1. Pb2HgS3 (I4/mmm): MACE-MPA-0 (machine-learned potential) unit cell volume 313.9 Å³, number of atoms in the cell 12
2. HfTaN (P4/nmm): DFT-PBEsol cell volume (6 atoms) 83.10 Å³